Simulation summary

formula & symmetry & functional & remark & net moment [μB per formula unit] \\
\hline
CaWMoO7 & P-1 & r2SCAN meta-GGA & - & 0.00 \\
MnOF & P4$_1$2$_1$2, #92 & r2SCAN+rVV10 & - & 0.00 \\
Hf2CuCo3 & P63/mmc & HISS & another spin order may be lower & 2.98 \\
HfGe$_2$F$_8$ & C2/m, #12 & r2SCAN+D4 & - & 0.00 \\
Mn4CoIrGa2 & Pmn21 & r2SCAN meta-GGA & - & 0.00 \\
calcium scandium oxide (Ca$_3$Sc$_9$O$_{16}$) & Pm, #6 & r2SCAN meta-GGA & - & 0.00 \\
platinum phosphide (Pt$_3$P$_7$) & Pca2$_1$, #29 & r2SCAN+rVV10 & - & 0.00 \\
ZnGeSiO$_5$ & P1, #1 & r2SCAN meta-GGA & - & 0.00 \\
LiMgGa & Cmcm & r2SCAN meta-GGA & - & 0.00 \\
V$_3$PO$_7$ & R3m, #160 & DFT (PBEsol) & - & 6.00 \\
VFePt intermetallic & Cmcm, #63 & r2SCAN meta-GGA & - & 0.00 \\
MnBi2FeO6 & R-3 & DFT (PBEsol) & another spin order may be lower & 7.0 \\
MgBeF4 & I41/a & r2SCAN0 & - & 0.00 \\
ScO$_2$H$_2$Br & P6$_3$/mmc, #194 & r2SCAN+rVV10 & - & 0.00 \\
Ti3HgH3 & Pm-3n & r2SCAN meta-GGA & - & 1.30 \\
lanthanum niobium oxide (LaNb$_3$O$_9$) & Pna2$_1$, #33 & DFT (PBEsol) & - & 0.00 \\
BaCu2O4 & Fmmm & r2SCAN+rVV10 & - & 0.00 \\
C15 Co$_2$Nb & - & DFT (PBE) & - & 0.40 \\
CdSiAsP & I2$_1$2$_1$2$_1$, #24 & r2SCAN+D4 & - & 0.00 \\
hafnium titanium nitride (HfTi$_3$N$_2$) & Amm2, #38 & r2SCAN meta-GGA & - & 0.00 \\
Ti$_4$GeB$_4$N & R$\bar{3}$m, #166 & DFT (PBEsol) & - & 0.00 \\
magnesium cadmium oxide (MgCdO$_2$) & R$\bar{3}$m, #166 & r2SCAN meta-GGA & - & 0.00 \\
RuRhPtNi & Pmmm & DFT (PBE) & another spin order may be lower & 1.18 \\
NbTiCoLiO$_6$ & R3, #146 & r2SCAN+U & - & 0.00 \\
TaFe$_4$Sn intermetallic & F$\bar{4}$3m, #216 & r2SCAN meta-GGA & - & 8.96 \\
potassium mercury cobalt chloride (KHgCo$_2$Cl$_8$) & P$\bar{1}$, #2 & r2SCAN+U+rVV10 & - & 0.00 \\
lithium iron oxide (Li$_9$Fe$_5$O$_{14}$) & C2, #5 & r2SCAN+U & - & 0.00 \\
monoclinic cobalt monogermanide & - & r2SCAN meta-GGA & - & 0.00 \\
RuPt$_3$ intermetallic & Pm$\bar{3}$m, #221 & DFT (PBE) & - & 0.00 \\
potassium chromium oxide (K$_3$Cr$_4$O$_{12}$) & R3, #146 & r2SCAN+U & - & 0.00 \\
V$_3$In intermetallic & Pm$\bar{3}$n, #223 & r2SCAN meta-GGA & - & 0.00 \\
strontium titanium vanadium oxide (Sr$_4$TiV$_3$O$_{12}$) & Im$\bar{3}$m, #229 & r2SCAN meta-GGA & - & 3.0 \\